{"compound": "Sr2TiSnO6", "space_group": "P4/mmm", "method": "LDA", "cell volume V (10 atoms) [Å³]": 123.5}
{"compound": "LiMgAlH6", "space_group": "P321", "method": "r2SCAN+rVV10", "volume of the conventional unit cell [Å³]": 236.0, "number of atoms in the cell": 27}
{"compound": "Cs3Mg3Br5Cl4", "space_group": "P-1", "method": "SevenNet-0 (machine-learned potential)", "volume of the unit cell (Z = 1) [Å³]": 472.9}
{"compound": "Y12Cu6Bi", "space_group": "Im-3", "method": "r²SCAN", "unit cell volume (Z = 2) [Å³]": 980.4}
{"compound": "BaGa2SiTe6", "space_group": "I422", "method": "r2SCAN+rVV10", "cell volume (Z = 4) [Å³]": 1402}
{"compound": "Rb2KInF6", "space_group": "P42/mmc", "method": "r²SCAN", "unit-cell volume (Z = 2) [Å³]": 466.8}
{"compound": "Cu2ZrSiO6", "space_group": "R3", "method": "PBEsol", "unit cell volume (hexagonal axes, 30 atoms) [Å³]": 297.7}
{"compound": "C7H3F2Sb", "space_group": "P21/m", "method": "rVV10", "unit cell volume [Å³]": 339.6, "number of formula units Z": 2}
{"compound": "NbW8", "space_group": "I4/mmm", "method": "r²SCAN", "volume of the unit cell [Å³]": 291.0, "number of atoms in the cell": 18}
{"compound": "V5Pd51In8", "space_group": "I4mm", "method": "r²SCAN", "cell volume V [Å³]": 1969, "number of atoms in the cell": 128}
{"compound": "Ru2Co3Ni2", "space_group": "R3m", "method": "r²SCAN", "remark": "not the ground state", "conventional cell volume (hexagonal axes, 21 atoms) [Å³]": 247.6}
{"compound": "HfSn3O8", "space_group": "C2/m", "method": "PBEsol", "unit cell volume (24 atoms) [Å³]": 294.4}
{"compound": "Pd8SnGe", "space_group": "C2/m", "method": "PBEsol", "volume of the conventional unit cell (20 atoms) [Å³]": 325.9}
{"compound": "TiSiN", "space_group": "I-4m2", "method": "PET-MAD-S 1.6 (machine-learned potential)", "conventional cell volume [Å³]": 134.8, "number of formula units Z": 4}
{"compound": "MnRhAs", "space_group": "P4/nmm", "method": "r²SCAN", "unit cell volume (6 atoms) [Å³]": 84.18, "volume per atom [Å³]": 14.03}
{"compound": "Cu2SiSTeSe", "space_group": "P21", "method": "PET-MAD-S 1.6 (machine-learned potential)", "volume of the unit cell [Å³]": 253.4, "number of atoms in the cell": 12, "volume per atom [Å³]": 21.12}
{"compound": "SrSnSb2", "space_group": "I-42d", "method": "r2SCAN+rVV10", "volume of the conventional unit cell (Z = 4) [Å³]": 582.1}
{"compound": "Ba4SeS5", "space_group": "Cm", "method": "PET-OMAD-S (machine-learned potential)", "cell volume (20 atoms) [Å³]": 578.1, "volume per atom [Å³]": 28.90}
{"compound": "Y2Ge", "space_group": "P-62m", "method": "PBEsol", "unit cell volume (Z = 3) [Å³]": 222.1}
{"compound": "Pd8Zn3", "space_group": "C2/m", "method": "PBEsol", "unit cell volume [Å³]": 312.8, "number of formula units Z": 2, "volume per atom [Å³]": 14.22}
{"compound": "Y2Cu2S3", "space_group": "R-3m", "method": "r²SCAN", "cell volume V (hexagonal axes, 21 atoms) [Å³]": 378.4}
{"compound": "Be2Sn2P3As", "space_group": "C2", "method": "HSE06", "volume of the conventional unit cell [Å³]": 323.7, "number of formula units Z": 2, "volume per atom [Å³]": 20.23}
{"compound": "MnIr3", "space_group": "P63/mmc", "method": "r²SCAN", "volume of the conventional unit cell (8 atoms) [Å³]": 111.1}
{"compound": "Mn2Fe4CoNi5", "space_group": "Pmm2", "method": "PBEsol", "cell volume [Å³]": 126.8, "number of formula units Z": 1}